DFT results

We ran HSE06 on triclinic CdGeAsP (space group No. 1) and found that its theoretical bandgap energy is 0.00 eV. When orthorhombic Pb4Ge3Sn (space group No. 35) (biaxially strained by +1% in the (100) plane) is calculated with r2SCAN, the theoretical bandgap energy is 0.00 eV. When tetragonal Zr2As (space group No. 139) (external pressure of 4 GPa) is calculated with HSE06, the theoretical bandgap energy is 0.00 eV. When tetragonal ZrVGe (space group No. 139) is calculated with TASK, the theoretical bandgap energy is 0.00 eV.